Within WC, Sr2TeSe in P4/mmm, tetragonal is found to have a unit cell volume of 132.4 Å³ and a number of formula units Z of 1.
Within r²SCAN, BaZrO3 in R-3, rhombohedral is found to have a conventional cell volume (hexagonal axes, 30 atoms) of 491.8 Å³ and a volume per atom of 16.39 Å³.
Li3N in Pm-3m, cubic was studied in TM, where its cell volume (4 atoms) equals 56.88 Å³ and its volume per atom equals 14.22 Å³.
Within r²SCAN, YTaGe in P4/nmm, tetragonal is found to have a unit cell volume of 126.4 Å³ and a number of atoms in the cell of 6.
CaPdBi in Pnma, orthorhombic was studied in PET-OMat-S (machine-learned potential), where its unit cell volume (Z = 4) equals 297.8 Å³.
Within GGA-PBEsol, monoclinic Cu2SnS3 is found to have a conventional cell volume of 471.6 Å³ and a number of atoms in the cell of 24.
RaPH in R3m, rhombohedral was studied in GGA-PBEsol, where its conventional cell volume (hexagonal axes, Z = 3) equals 232.2 Å³.
Y3Pd2Mg4 in C2/m, monoclinic was studied in PET-OMAD-S (machine-learned potential), where its unit cell volume (Z = 2) equals 419.7 Å³.
Ti8O2N3 in C2/m, monoclinic was studied in r²SCAN, where its unit-cell volume (26 atoms) equals 297.7 Å³ and its volume per atom equals 11.45 Å³.
Within GGA-PBEsol, TiNi2Ga in P4/mmm, tetragonal is found to have a unit cell volume (Z = 1) of 50.32 Å³ and a volume per atom of 12.58 Å³.
Within r²SCAN, La2CoCuGa in P21/m, monoclinic is found to have a conventional cell volume of 229.5 Å³ and a number of atoms in the cell of 10.
Within revPBE, Na3Li(SO4)2·6H2O in R3c, rhombohedral is found to have a conventional cell volume (hexagonal axes) of 2079 Å³ and a number of atoms in the cell of 192.
Pd2AuIn2 in P3m1, trigonal was studied in r²SCAN, where its unit cell volume (5 atoms) equals 96.40 Å³.
ZrNbN2 in P-6m2 was studied in r²SCAN, where its unit-cell volume equals 45.17 Å³ and its number of atoms in the cell equals 4.
Within r²SCAN, SrLa2WO7 in P21/c, monoclinic is found to have a unit cell volume of 626.6 Å³ and a number of formula units Z of 4.
Within r²SCAN, Ca4Rh7Sb6 in Im-3m, cubic is found to have a volume of the unit cell (Z = 2) of 668.8 Å³.
Within MACE-MPA-0+D3(BJ) (machine-learned potential), rutile SnO2 is found to have a unit cell volume (6 atoms) of 73.98 Å³.
CaZnO2 in Cmcm, orthorhombic was studied in DFT-LDA, where its unit cell volume (Z = 4) equals 188.4 Å³ and its volume per atom equals 11.78 Å³.
Within r²SCAN, Bi2O2Se in I4/mmm, tetragonal is found to have a volume of the conventional unit cell (Z = 2) of 186.5 Å³.
TeAsBr in P3m1, trigonal was studied in rev-vdW-DF2, where its unit cell volume (3 atoms) equals 86.04 Å³.
Within HSE, Cd3ZnSe4 in Amm2, orthorhombic is found to have a conventional cell volume (16 atoms) of 439.4 Å³.
BaZnIn3 in I4mm, tetragonal was studied in r²SCAN, where its cell volume (10 atoms) equals 274.3 Å³.
Within GGA-PBEsol, CaAuP in P63/mmc, hexagonal is found to have a cell volume of 121.6 Å³ and a number of atoms in the cell of 6.
Within r²SCAN, K5Zr2F13 in C2/m, monoclinic is found to have a volume of the conventional unit cell of 678.0 Å³ and a number of formula units Z of 2.